Calculated properties

Boltzmann equation in PET-MAD, on a structure that the potential relaxed and DFT didn't predicts that TiSc2O5 (space group Cmc2_1, #36) (temperature: 300) has a share of the lattice thermal conductivity that is tunnelling between modes at 300 K by the Boltzmann equation in a learned potential of 10.34 %, a share of the heat-carrying phonons' scattering that is by four-phonon collisions at 300 K by the Boltzmann equation in a learned potential of 9.7 %, a free path beyond which half of the heat is carried at 300 K by the Boltzmann equation in a learned potential of 24.3 nm, a lattice thermal conductivity along a at 300 K by the Boltzmann equation in a learned potential of 7.95 W/(m K), a lattice thermal conductivity along b at 300 K by the Boltzmann equation in a learned potential of 6.07 W/(m K) and a lattice thermal conductivity along c at 300 K by the Boltzmann equation in a learned potential of 6.07 W/(m K).
Boltzmann equation in PET-MAD, on a structure that the potential relaxed and DFT didn't gives gamma-trizinc bis(orthophosphate) (temperature: 300) a share of the lattice thermal conductivity that is tunnelling between modes at 300 K by the Boltzmann equation in a learned potential of 32.00 %, a share of the heat-carrying phonons' scattering that is by four-phonon collisions at 300 K by the Boltzmann equation in a learned potential of 20.0 %, a free path beyond which half of the heat is carried at 300 K by the Boltzmann equation in a learned potential of 3.8 nm, a lattice thermal conductivity along a at 300 K by the Boltzmann equation in a learned potential of 1.41 W/(m K), a lattice thermal conductivity along b at 300 K by the Boltzmann equation in a learned potential of 0.91 W/(m K) and a lattice thermal conductivity along c at 300 K by the Boltzmann equation in a learned potential of 1.47 W/(m K).
Boltzmann equation in PET-MAD, on a structure that the potential relaxed and DFT didn't predicts that CdKP (space group P4/nmm, #129) (temperature: 300) has a share of the lattice thermal conductivity that is tunnelling between modes at 300 K by the Boltzmann equation in a learned potential of 2.92 %, a share of the heat-carrying phonons' scattering that is by four-phonon collisions at 300 K by the Boltzmann equation in a learned potential of 10.3 %, a free path beyond which half of the heat is carried at 300 K by the Boltzmann equation in a learned potential of 18.7 nm, a lattice thermal conductivity along a at 300 K by the Boltzmann equation in a learned potential of 3.06 W/(m K), a lattice thermal conductivity along b at 300 K by the Boltzmann equation in a learned potential of 3.06 W/(m K) and a lattice thermal conductivity along c at 300 K by the Boltzmann equation in a learned potential of 1.53 W/(m K).
Boltzmann equation in PET-MAD, on a structure that the potential relaxed and DFT didn't gives NbCu2CsSe4 (space group Ama2, #40) (temperature: 300) a share of the lattice thermal conductivity that is tunnelling between modes at 300 K by the Boltzmann equation in a learned potential of 13.97 %, a share of the heat-carrying phonons' scattering that is by four-phonon collisions at 300 K by the Boltzmann equation in a learned potential of 17.1 %, a free path beyond which half of the heat is carried at 300 K by the Boltzmann equation in a learned potential of 9.2 nm, a lattice thermal conductivity along a at 300 K by the Boltzmann equation in a learned potential of 0.47 W/(m K), a lattice thermal conductivity along b at 300 K by the Boltzmann equation in a learned potential of 0.22 W/(m K) and a lattice thermal conductivity along c at 300 K by the Boltzmann equation in a learned potential of 0.96 W/(m K).